First-principles data

[GGA-PBEsol] ZrFeNi4 (space group F-43m): cell volume (Z = 4) = 293.9 Å³, volume per atom = 12.25 Å³
[PBE+D3(BJ)] W2MoReS8 (space group Cm): cell volume = 414.1 Å³, number of atoms in the cell = 24, volume per atom = 17.26 Å³
[r²SCAN+D4] LuTeBr (space group P2_1/m): cell volume = 205.8 Å³, number of atoms in the cell = 6
[r²SCAN+rVV10] CsNaHgSe2 (space group Cmme): cell volume (Z = 4) = 648.2 Å³
[r²SCAN] Cu2TeSe3 (space group Cc): cell volume = 559.8 Å³, number of formula units Z = 4
[HSE06+D3(BJ)] PtNiO4 (space group P2/m): cell volume (Z = 1) = 63.45 Å³, volume per atom = 10.58 Å³
[GGA-PBEsol] K2Au2ICl3 (space group Cm): cell volume = 587.7 Å³, number of atoms in the cell = 16
[GGA-PBEsol] RbKPtH2 (space group R3m): cell volume (hexagonal axes, 15 atoms) = 390.2 Å³, volume per atom = 26.01 Å³
[r²SCAN+SOC] BaSiF6 (space group R-3m): cell volume (hexagonal axes, 24 atoms) = 313.2 Å³, volume per atom = 13.05 Å³
[r²SCAN] Cs2RbH3 (space group P-3m1): cell volume = 183.4 Å³, number of atoms in the cell = 6
[r²SCAN+U] LaFeTh2O6 (space group R-3m): cell volume (hexagonal axes) = 966.0 Å³, number of formula units Z = 6
[HSE] CaSnGeO5 (space group C2/c): cell volume (Z = 4) = 413.1 Å³, volume per atom = 12.91 Å³